DFT results

r2SCAN + spin-orbit coupling run on Bi1 In1 S2 (C2/m, no. 12) (remark: The undoped crystal's own electrons and holes change the coefficient by 10 μV/K or more up to 10²⁰ per cm³ at 300 K, up to 10²⁰ at 600 K and up to 10²⁰ at 900 K, and the second set's often at heavier doping and lower temperature too. Those values hang on the overlap, and on giving electrons and holes the same relaxation time. r2SCAN can close a real gap. HSE06 gives these bands no gap) finished: σ/τ at zero doping and T = 300 K = 32 ×10¹⁸ per Ω m s, σ/τ at zero doping and T = 600 K = 34 ×10¹⁸ per Ω m s, σ/τ at zero doping and T = 900 K = 38 ×10¹⁸ per Ω m s
DFT (r2SCAN) run on Ca3 In5 Ni2 (P4/mbm, no. 127) finished: N(E_F) = 0.45 per eV per atom
DFT (r2SCAN) run on amorphous Cu0.71Zr0.29 (remark: a learned potential made the glass) finished: mass density ρ_m = 7.98 g/cm³
DFT (r2SCAN) run on amorphous Cu0.31Zr0.27Zn0.26Si0.16 (remark: a learned potential made the glass; some cells are partly ordered; not converged) finished: thermoelectric power (TEP) at room temperature = 1.4 μV/K
DFT (r2SCAN) run on Nb1 Sc2 Si2 (P4/mbm, no. 127) finished: partial DOS of Sc 3d states at E_F per eV and Sc atom = 0.36, partial DOS of Nb 4d states at E_F per eV and Nb atom = 0.67, partial DOS of Si 3p states at E_F per eV and Si atom = 0.10
DFT (PBEsol) run on Ga1 N4 P1 Zn2 (I-4, no. 82) finished: bulk modulus B_0 = 195 GPa
DFT (r2SCAN) run on Hf1 Rh1 Ru1 Zr1 (F-43m, no. 216) finished: imaginary dielectric function ε_2 (interband only) at 0.5 eV = 70, imaginary dielectric function ε_2 (interband only) at 0.75 eV = 35, imaginary dielectric function ε_2 (interband only) at 1 eV = 20, imaginary dielectric function ε_2 (interband only) at 1.25 eV = 17, imaginary dielectric function ε_2 (interband only) at 1.5 eV = 19, imaginary dielectric function ε_2 (interband only) at 2 eV = 13
r2SCAN+rVV10 with HSE06 band edges run on Pm-3m KTaO3(110) on P21/c LaTaO4(100) finished: E_v(KTaO3) - E_v(LaTaO4) = -0.939 eV, E_c(KTaO3) - E_c(LaTaO4) = -2.51 eV
DFT (r2SCAN) run on Ca6SbO8 (Fm-3m) finished: cell volume per atom = 15 A^3/atom
DFT (r2SCAN) run on Li4 O8 Pt3 (R-3m, no. 166) finished: conduction-band density-of-states effective mass = 3.0 m₀, N_c at room temperature = 1.3e+20 cm^-3, E_CB2 − E_CB1 = 0.08 eV, hole effective mass = 5.6 m₀, density of states effective mass of holes = 15 m₀, effective density of states at the valence band edge at room temperature = 1.4e+21 cm^-3
r2SCAN+rVV10 shifted to the HSE06 gap run on Eu1 Ge2 Na4 Te6 (C2, no. 5) finished: calculated offset of the absorption onset above the band gap = 0.09 eV, lowest photon energy with direct absorption coefficient α_dir ≥ 10 μm⁻¹ = 2.00 eV, α at 589 nm (direct transitions only) = 11 per μm, ideal solar cell efficiency for a 0.5 μm thick absorber with direct absorption only = 26.0 %
DFT (r2SCAN) run on Ga1 O4 Sb1 (I41md, no. 109), temp. 600 K finished: κ_L along a in a single 100 nm grain = 7.5 W/(m·K), intragrain lattice thermal conductivity along b for a grain size of 100 nm = 7.5 W/(m·K), phonon thermal conductivity in the c direction inside one 100 nm grain = 9.0 W/(m·K)
r2SCAN+rVV10 and HSE06 run on Cs1 Gd1 S2 (R-3m, no. 166) finished: maximum polar LO phonon wavenumber = 287 1/cm
r2SCAN with HSE06 band edges run on ZnAlAsS (R3m), C on As's site finished: acceptor ionization energy (0/−) = 0.08 eV, trap depth E_c − E_t (0/−) = 2.19 eV
DFT (r2SCAN) run on Ir2 Pt1 Zn4 (Cmmm, no. 65), 193Ir Mössbauer spectroscopy finished: isomer shift (IS) at the Ir site relative to Ir metal = -0.88 mm/s
GLLB-SC run on Mg2Cd2Te3S (Cm) finished: conduction-band effective mass = 0.20 m₀